Simulation summary

According to PBEsol, CaPdGa2Ge [I4mm] has a cell volume of 188.3 Å³ and a number of formula units Z of 2.
At the rev-vdW-DF2 level, TaFeIr2 [I-4m2] (remark: not the ground state) shows a cell volume of 113.3 Å³, a number of formula units Z of 2 and a volume per atom of 14.17 Å³.
According to PET-OMat-S (machine-learned potential), In5P2As3 [R3m] has a cell volume (hexagonal axes) of 850.4 Å³ and a number of formula units Z of 3.
According to HSE06, Ta3Ru3AgAl [Pmm2] has a cell volume (Z = 1) of 124.7 Å³.
At the r2SCAN+rVV10 level, BrCl [Cmcm] shows a cell volume of 225.0 Å³ and a number of atoms in the cell of 8.
According to PBEsol, Ba3In4O9 [R-3] has a cell volume (hexagonal axes) of 733.9 Å³, a number of atoms in the cell of 48 and a volume per atom of 15.29 Å³.
According to PET-MAD-S 1.6+D3(BJ) (machine-learned potential), In2AlSb3 [P3m1] has a cell volume of 195.2 Å³ and a number of formula units Z of 1.
At the r2SCAN level, ordered AgAl0.5In0.5 [R3m] shows a cell volume (hexagonal axes) of 238.0 Å³ and a number of atoms in the cell of 12.
At the r2SCAN level, ScRuRhAl [Pmmm] shows a cell volume of 58.88 Å³ and a number of formula units Z of 1.
According to PBEsol, ZrTiAs [I4/mmm] has a cell volume of 206.4 Å³ and a number of formula units Z of 4.
According to PBE, Cs2PdI6 [I4/mmm] has a cell volume (18 atoms) of 796.3 Å³.
At the r2SCAN+rVV10 level, AuVO3 [C2/m] shows a cell volume of 282.0 Å³, a number of formula units Z of 4 and a volume per atom of 14.10 Å³.
At the PBE level, Fe2RhCoAl4 [P4/mmm] shows a cell volume (8 atoms) of 97.79 Å³.
According to TM, MgAlGaSnAs4 [I-4] has a cell volume of 395.7 Å³ and a number of formula units Z of 2.
At the BEEF-vdW level, Cu2ZnSiO4 [C2/m] shows a cell volume (Z = 2) of 174.8 Å³.
According to r2SCAN, BiAsO4 [Pbcn] has a cell volume (24 atoms) of 315.6 Å³.
According to r2SCAN, MoTiC2 [R-3m] has a cell volume (hexagonal axes) of 122.5 Å³ and a number of formula units Z of 3.
At the r2SCAN level, SrN2 [I4/mmm] shows a cell volume (Z = 2) of 90.84 Å³ and a volume per atom of 15.14 Å³.
At the PBE+SOC level, RbGeI3 [Pm-3m] shows a cell volume (5 atoms) of 215.0 Å³ and a volume per atom of 43.00 Å³.
At the PW91 level, B2 RuGa [Pm-3m] shows a cell volume of 27.88 Å³ and a number of formula units Z of 1.
According to PBEsol, Mg2PbSiP4 [I-4] has a cell volume of 373.8 Å³ and a number of formula units Z of 2.
At the PBEsol level, Ga3AsSbP [Cm] shows a cell volume of 564.5 Å³, a number of atoms in the cell of 24 and a volume per atom of 23.52 Å³.
According to r2SCAN, Ba8Au2Ga [Cm] has a cell volume (Z = 2) of 1064 Å³.
At the CHGNet 0.3.0 (machine-learned potential) level, Ti5CrMn6 [Immm] shows a cell volume (Z = 2) of 309.4 Å³ and a volume per atom of 12.89 Å³.